DFT results

Hg₀.₈₆₇Pd₀.₁₃₃Se (space group F4̄3m), randomly mixed alloy by r²SCAN+rVV10 => mean nearest neighbour distances (Hg–Se) 2.66 Å, mean nearest neighbour distances (Pd–Se) 2.46 Å
ScNi0.5Pd1.5Sn (space group Fm-3m), random alloy by r2SCAN => mean nearest neighbour distances (Sc–Ni) 2.77 Å, mean nearest neighbour distances (Sc–Pd) 2.81 Å, mean nearest neighbour distances (Ni–Sn) 2.74 Å, mean nearest neighbour distances (Pd–Sn) 2.82 Å